Computed values

Compound & Space group & Theory & Total magnetic moment [μB per formula unit] \\
\hline
Zr4C3 & P4122 & r2SCAN & 0.00 \\
CaMg2WN4 & Pmn21 & r2SCAN & 0.00 \\
CuSi2N3 & Cmc21 & r²SCAN+rVV10 & 0.00 \\
ZnHfN2 & P63mc & r²SCAN+rVV10 & 0.00 \\